Al1 B2 Ti2 in Cmmm | DFT-r2SCAN | B_0: 179 GPa
PdPtSbO6 in C2/c | DFT-r2SCAN | convex hull distance ΔE_hull: 62 meV per atom | cohesive energy (E_coh): 4.11 eV/atom | mass per unit volume: 8.41 g/cm^3 | ΔE_f with SOC: -0.855 eV/atom
Gd1 O2 S1 Y1 in P3m1 | DFT-r2SCAN | energy offset ΔE to the next same-spin valence band: 0.00 eV
Cu3 Sc1 Zr2 in Cmmm | DFT-r2SCAN | Zr–Cu nearest-neighbor distance: 2.74 angstrom | Sc–Cu nearest-neighbor distance: 2.75 angstrom
Al1 Cs2 Ga1 Te4 in C2 | r2SCAN+rVV10 | modulus of rigidity: 6 GPa | Young's modulus: 17 GPa
BaRhSb in P21/c, 121Sb Mössbauer spectrum | r2SCAN+rVV10 | antimony isomer shift referenced to InSb: 1.24 mm/s | quadrupole coupling eQV_zz at the Sb site: -6.78 mm/s | EFG V_zz (Sb): 15.5 ×10²¹ V/m² | asymmetry parameter of the electric field gradient at Sb: 0.94
Na6PbBr8 in Fm-3m | r2SCAN+rVV10 | EFG V_zz (Na): 0.082 ×10²¹ V/m² | asymmetry parameter of the electric field gradient at Na: 0.78 | modulus of the sodium nuclear quadrupole coupling e²Qq/h: 0.206 MHz | highest pure quadrupole resonance frequency of sodium: 0.113 MHz | EFG V_zz (Pb): 0.00 ×10²¹ V/m²
Cs1 S2 Sn1 Te1 in P1 | DFT-r2SCAN (remark: without LO-TO splitting) | highest optical phonon frequency at Γ: 449 cm-1